Compound & Symmetry & Functional & Wavelength at the reflectance minimum [nm] & Reflectance R(λ_dip) [%] \\
\hline
MgAuAl & Pnma & DFT-r2SCAN & 430 & 57 \\
Ba₂PdZn₆Al & R-3m & DFT-r2SCAN & 600 & 57 \\
SrIrAs & P2₁3 & DFT-r2SCAN & 670 & 40 \\
Ba₂SrPt₂ & C2/m & DFT-r2SCAN & 630 & 34 \\
NiRhZnGe & I-4m2 & DFT-r2SCAN & 560 & 48 \\
YZr2Zn & P4mm & DFT-r2SCAN & 500 & 47 \\
BaPt3GaSi & Cmcm & DFT-r2SCAN & 500 & 38 \\
Sr2CuZn6Al & R-3m & DFT-r2SCAN & 390 & 57 \\